DFT results

Q: What does r²SCAN+rVV10 give for ordered In0.5Al0.5Sb [I-42d] (remark: without LO-TO splitting)?
A: The top optical phonon is 318 cm⁻¹.

Q: What does DFT (r2SCAN) give for TiPd4Sn [C2/m]?
A: The mean Bader basin volume (Ti) is 9.7 Å³, the mean Bader basin volume (Pd) is 17.1 Å³ and the mean Bader basin volume (Sn) is 16.8 Å³.

Task: estimate the DFT (r2SCAN) result for LiLaGe2 [Pnma].
Answer: electrons per atom (filled shells, Ge 4p) 3.0 and band centre from the Fermi level (filled shells, Ge 4p) -2.70 eV

Q: What does DFT (r2SCAN) give for La2RuAgN [P4/mmm]?
A: The nearest neighbours (Ru–N) is 1.92 Å, the nearest neighbours (La–N) is 2.65 Å and the nearest neighbours (La–Ag) is 3.27 Å.